When Ti4N3 in R-3m is calculated with r2SCAN, the atomic volume is 10.7 Å3/atom.